When Mo2Nb (I4/mmm) is calculated with DFT-PBEsol, the conventional cell volume (6 atoms) is 95.98 Å³ and the volume per atom is 16.00 Å³.

When Al2VZr (P4/mmm) is calculated with DFT-r2SCAN, the unit cell volume is 66.36 Å³, the number of formula units Z is 1 and the volume per atom is 16.59 Å³.

We ran DFT-r2SCAN on IrSSn (P21/c) and found that its volume of the unit cell (12 atoms) is 226.4 Å³.

We ran r2SCAN+D4 on Al2O3 (Fdd2) and found that its cell volume (40 atoms) is 452.8 Å³ and its volume per atom is 11.32 Å³.